Q: What does HSE06+BSE give for the (111) CrSc2H6 surface (Fm-3m) (3.7 Å film)?
A: The lowest direct exciton binding energy is 0.797 eV and the energy of the lowest optically active exciton is 0.813 eV.

Q: What does DFT-HSE06 give for V2CaK2O7 (P-1)?
A: The calculated energy gap is 5.04 eV.

Task: estimate the DFT-PBEsol result for Pt substituting for Pd (site 1 of 3) in Mg2Pd8Zn (P4/mmm) (1 in 32).
Answer: substitutional energy -0.14 eV

Q: What does a learned potential give for amorphous Si0.54La0.38Sc0.08O1.24N0.35?
A: The ρ is 4.377 g/cm3, the atomic density is 70.987 atoms/nm³ and the ⟨CN_cation⟩ is 5.385.

Task: estimate the DFT-r2SCAN result for MnSn2 (manganese distannide) (I4/mcm) (at 300 K).
Answer: force from third-order IFCs as % of that from second-order IFCs at classical thermal displacements 23, four-phonon scattering as a percentage of all scattering of heat-carrying phonons 12 and percentage of lattice thermal conductivity from wave-like tunnelling 5

Q: What does r2SCAN with HSE06 band edges give for Sb substituting for Bi (SbBi) in BiCoZr (F-43m) (in the growth that favours it most)?
A: The formation energy ΔEf with the Fermi level at the center of the bandgap is -0.06 eV.

Task: estimate the DFT-r2SCAN result for the (100) Ir3HfY2 surface (P4/mmm) (half a plane of Ir termination above Y2Hf).
Answer: outward displacement of the outermost Ir atoms relative to the slab centre -0.39 Å

Task: estimate the DFT-r2SCAN result for Ni2Ag3O4 (P6_3/mmc).
Answer: partial DOS of Ag 4d states at EF per eV and Ag atom 0.093, partial DOS of Ni 3d states at EF per eV and Ni atom 0.69 and partial DOS of O 2p states at EF per eV and O atom 0.45